Calculated properties

Within r2SCAN+rVV10 with HSE06 band edges, HfS₂(0001)/Cu₂HgSiS₄(010) is found to have a VBM of the film relative to the substrate of -1.06 eV and a CBM of the film relative to the substrate of -0.85 eV.